{"compound": "Co1 Cr2 Dy3 Li1", "space_group": "Cmcm, no. 63", "method": "GGA-PBE", "cell volume (28 atoms) [Å³]": 603.7}
{"compound": "Al1 Cd1 Sb1 Te1", "space_group": "R3m, no. 160", "method": "r²SCAN", "cell volume (hexagonal axes, 12 atoms) [Å³]": 384.5}
{"compound": "Al1 Nb6 Sn1", "space_group": "Pm-3, no. 200", "method": "GGA-PBEsol", "cell volume [Å³]": 140.5, "number of atoms in the cell": 8}
{"compound": "Eu1 Ge1 Li2 S4", "space_group": "I-42m, no. 121", "method": "r²SCAN", "cell volume [Å³]": 328.8, "number of atoms in the cell": 16}
{"compound": "PbCdSn2Se4", "space_group": "Pmmm", "method": "r²SCAN", "cell volume [Å³]": 213.6, "number of atoms in the cell": 8, "volume per atom [Å³]": 26.69}
{"compound": "C3 N4 Nb2 Ti5", "space_group": "R3m, no. 160", "method": "GFN1-xTB (tight binding)", "cell volume (hexagonal axes) [Å³]": 370.1, "number of formula units Z": 3}
{"compound": "CaMgF4", "space_group": "Pmn21", "method": "PET-MAD-S 1.6 (machine-learned potential)", "cell volume [Å³]": 132.9, "number of formula units Z": 2, "volume per atom [Å³]": 11.07}
{"compound": "Fe1 Mn2 O6", "space_group": "P2, no. 3", "method": "r²SCAN+U", "cell volume [Å³]": 167.8, "number of formula units Z": 2}
{"compound": "O17 P8", "space_group": "Pm, no. 6", "method": "r²SCAN+rVV10", "cell volume (25 atoms) [Å³]": 315.5}
{"compound": "S5 Sb1 Sc1 Sn1", "space_group": "P2_1/m, no. 11", "method": "HSE06+D3", "cell volume [Å³]": 1410, "number of formula units Z": 8}
{"compound": "Ga1 Mn2 Zn1", "space_group": "P4/mmm, no. 123", "method": "GGA-PBE", "cell volume [Å³]": 53.52, "number of formula units Z": 1, "volume per atom [Å³]": 13.38}
{"compound": "Ti", "space_group": "P6/mmm", "method": "MEAM (force field)", "cell volume (3 atoms) [Å³]": 53.24, "volume per atom [Å³]": 17.75}
{"compound": "In2SnI4", "space_group": "C2/m", "method": "GGA-PBEsol", "cell volume (Z = 2) [Å³]": 599.5}
{"compound": "Al1 Co4 Ge1 Mn2", "space_group": "R-3m, no. 166", "method": "GGA-PBEsol", "cell volume (hexagonal axes, 24 atoms) [Å³]": 268.9, "volume per atom [Å³]": 11.20}
{"compound": "Fe1 Mn1 Sb1", "space_group": "P6_3mc, no. 186", "method": "r²SCAN", "cell volume [Å³]": 98.76, "number of atoms in the cell": 6}
{"compound": "Cl1 O3 Rb1", "space_group": "R3m, no. 160", "method": "GGA-PBE", "cell volume (hexagonal axes, Z = 3) [Å³]": 297.4}
{"compound": "As4 Sb2 Y3 Zr3", "space_group": "P-1, no. 2", "method": "PET-MAD-S 1.6 (machine-learned potential)", "cell volume [Å³]": 285.0, "number of atoms in the cell": 12}
{"compound": "N2 Ta1 Ti2 V1", "space_group": "P4mm, no. 99", "method": "PET-OMat-S (machine-learned potential)", "cell volume [Å³]": 72.58, "number of atoms in the cell": 6, "volume per atom [Å³]": 12.10}
{"compound": "Bi3 O2 S4 Sb1", "space_group": "Cm, no. 8", "method": "r²SCAN", "cell volume (20 atoms) [Å³]": 474.6}
{"compound": "MgCdS2", "space_group": "R3m", "method": "r²SCAN", "cell volume (hexagonal axes) [Å³]": 287.8, "number of atoms in the cell": 12}
{"compound": "Mg26SiTe27", "space_group": "R3m", "method": "r²SCAN", "cell volume (hexagonal axes) [Å³]": 5450, "number of atoms in the cell": 162}
{"compound": "Co7Ni3", "space_group": "C2/m", "method": "SevenNet-l3i5 (machine-learned potential)", "cell volume (20 atoms) [Å³]": 216.1}
{"compound": "Ca2Rh3Ni", "space_group": "R-3m", "method": "r²SCAN", "cell volume (hexagonal axes, 18 atoms) [Å³]": 304.2}
{"compound": "Ca1 F6 Te1", "space_group": "Fm-3m, no. 225", "method": "WC", "cell volume (Z = 4) [Å³]": 655.8}